DFT results

[r²SCAN] Mg7Ti9N16 (P-42m): unit cell volume (Z = 1) = 308.2 Å³
[r²SCAN+rVV10] CuMg3SbF5 (P21): unit cell volume = 1044 Å³, number of atoms in the cell = 80
[GGA-PBEsol] BaLa2FeO6 (R-3): unit cell volume (hexagonal axes, 30 atoms) = 445.1 Å³
[r²SCAN+rVV10] monoclinic AlF10FeGaMn (Cm): unit-cell volume (28 atoms) = 334.5 Å³
[r²SCAN] tetragonal MoN3Pr (I41): cell volume (Z = 32) = 2346 Å³
[PET-OMAD-S (machine-learned potential)] orthorhombic Al4Sr (Fmmm): volume of the unit cell = 435.0 Å³, number of formula units Z = 4
[r²SCAN] rhombohedral Ca3Cu2Mg7 (R-3m): cell volume (hexagonal axes, 36 atoms) = 889.9 Å³
[rVV10] rhombohedral AlBiS6Sb2 (R3m): volume of the unit cell (hexagonal axes, 30 atoms) = 718.0 Å³, volume per atom = 23.93 Å³
[HSE12s] tetragonal Co4FeZn3 (P4/mmm) (remark: doubtful): unit cell volume = 107.7 Å³, number of formula units Z = 1, volume per atom = 13.47 Å³
[r²SCAN] monoclinic CNiSr (C2/m): unit cell volume (60 atoms) = 1105 Å³
[r²SCAN+rVV10] orthorhombic BaIn2S2Te2 (Cccm): conventional cell volume (28 atoms) = 933.2 Å³
[GGA-PBEsol] TiTaC2 (R-3m): cell volume V (hexagonal axes, Z = 3) = 125.6 Å³